DFT results

PrNi2Sb2 (space group I4/mmm) by r2SCAN → conventional cell volume 202.5 Å³, number of atoms in the cell 10, volume per atom 20.25 Å³
HfNbN (space group P3m1, #156) by MACE-MPA-0 (machine-learned potential) → conventional cell volume 43.38 Å³, number of atoms in the cell 3
MgZn2HgTe4 (space group I-4, #82) by MACE-MPA-0+D3(BJ) (machine-learned potential) → conventional cell volume 501.3 Å³, number of formula units Z 2
W3TiC2Ge2 (space group P3m1, #156) by PBEsol → conventional cell volume 104.5 Å³, number of atoms in the cell 8
In6N5P (space group P3m1, #156) by PBEsol → conventional cell volume (Z = 1) 202.5 Å³, volume per atom 16.88 Å³
HfZrN2 (space group P6_3/mmc, #194) by PBEsol → conventional cell volume 92.97 Å³, number of atoms in the cell 8
Ge3Si2C (space group P3m1, #156) by GFN1-xTB (tight binding) → conventional cell volume (Z = 1) 119.3 Å³, volume per atom 19.89 Å³
Fr2Ga2As2O (space group C2/m, #12) by r2SCANh → conventional cell volume (Z = 2) 386.5 Å³, volume per atom 27.60 Å³